compound  space group  functional  NN Np–Se separation [Å]  NN Li–Se separation [Å]  NN Tl–Se separation [Å]
LiTl<sub>2</sub>NpSe<sub>4</sub>  P2/m, monoclinic  r2SCAN+rVV10  2.65  2.74  3.18